First-principles data

Compound  Space group  System  Method  Result  experiment
tetragonal cadmium telluride  P4$_{2}$/mnm, no. 136  +2.25% [001]/[110] shear strain  BLYP  hole mass (harmonic mean over directions) 0.201 m_e  unstrained CdTe (zincblende, F-43m): hole mass = 0.66 m_e
cubic ordered Mg$_{0.125}$Zn$_{0.875}$Se  F$\bar{4}$3m, no. 216  Cr-on-Mg substitution, defect formation energy minimized over growth conditions  r2SCAN with HSE06 band edges  formation energy with Fermi level in mid gap 0.77 eV  -